Calculated properties

PaOs3B (space group Pm-3m); r2SCAN; mass density: 18.12 g/cm^3; cohesion energy: 7.79 eV atom⁻¹; electronic DOS g(E_F): 0.24 per eV per atom
CuCr3VS6 (space group R3); r2SCAN; mass density: 4.31 g/cm^3; E_compound − E_competing phases: 34 meV/atom; cohesion energy: 4.33 eV atom⁻¹
Zr2BeC2 (space group R3m); r2SCAN; mass density: 6.22 g/cm^3; cohesion energy: 6.87 eV atom⁻¹; electronic DOS g(E_F): 0.092 per eV per atom
NaGaO2 (space group Pna21); r2SCAN; mass density: 3.95 g/cm^3; cohesion energy: 4.46 eV atom⁻¹; vs measured: density = 3.91 g/cm³ (β-NaFeO2 type)
cubic trivanadium silicide; PBEsol; mass density: 5.977 g/cm^3; average nearest-neighbor distance: 2.393 angstrom; lattice parameter a: 4.650 angstrom; average distance from the Si site to its 12 nearest neighbors: 2.599 angstrom; vs measured: density = 5.67 g/cm³ (X-ray), a = 4.725 Å (cubic)
rubidium tetrachlorocuprate (Rb2CuCl4) (space group Cmce); r2SCAN; mass density: 3.12 g/cm^3; E_compound − E_competing phases: -3 meV/atom; cohesion energy: 3.15 eV atom⁻¹
Be4GaNTe4 (space group I-4); r2SCAN; mass density: 5.27 g/cm^3; E_compound − E_competing phases: 151 meV/atom; cohesion energy: 3.68 eV atom⁻¹
HfSi17N24 (space group Pm); r2SCAN; mass density: 3.67 g/cm^3; E_compound − E_competing phases: 42 meV/atom; cohesion energy: 6.05 eV atom⁻¹